Simulation summary

Calculations on C on O's site in amorphous In2O3 with HSE06 (remark: this method missed its lab check; a learned potential made the glass; only 3 of 6 sites gave a value) yield a standard deviation over sites of the vertical level above valence band (charge 0 to +1) of 0.24 eV and a standard deviation over sites of the vertical level above valence band (charge -1 to 0) of 0.15 eV.